Computed values

Crystal	Space group	Method	Result
orthorhombic Rh6TaSc5	Cmmm	r2SCAN	D(E_F) with spin-orbit interaction 0.71 per eV per atom; E_coh (SOC) 5.87 eV per atom
tetragonal PdIr3La2Sb4	P-4m2	r2SCAN	D(E_F) with spin-orbit interaction 0.61 per eV per atom
cubic Fe7Ta4Ge6	Im-3m	r2SCAN	D(E_F) with spin-orbit interaction 0.43 per eV per atom
Na2Ta3S8	C2/m	r2SCAN	D(E_F) with spin-orbit interaction 0.19 per eV per atom; E_coh (SOC) 4.90 eV per atom
La3AuGe	P-1	r2SCAN	D(E_F) with spin-orbit interaction 0.71 per eV per atom
Y3Pt2	P-3m1	r2SCAN	D(E_F) with spin-orbit interaction 0.48 per eV per atom; E_coh (SOC) 5.61 eV per atom
Au2ZnGa2	P-3m1	r2SCAN	D(E_F) with spin-orbit interaction 0.25 per eV per atom
monoclinic Au5Pt2Ba5	C2/m	r2SCAN	D(E_F) with spin-orbit interaction 0.53 per eV per atom
LaNiRhSnAs	P4/nmm	r2SCAN	D(E_F) with spin-orbit interaction 0.74 per eV per atom
Ni2AuAl2	P4/mbm	r2SCAN	D(E_F) with spin-orbit interaction 0.40 per eV per atom
orthorhombic Co6Hf5Sc	Cmmm	r2SCAN	D(E_F) with spin-orbit interaction 0.37 per eV per atom; E_coh (SOC) 5.58 eV per atom
orthorhombic Sn4NiCa	Cmcm	r2SCAN	D(E_F) with spin-orbit interaction 0.41 per eV per atom